PBE run on AlK2F5 [P4/mmm] finished: conventional cell volume = 137.5 Å³, number of atoms in the cell = 8, volume per atom = 17.19 Å³
PBEsol run on AuNbTiZr [Cmm2] finished: conventional cell volume = 143.8 Å³, number of formula units Z = 2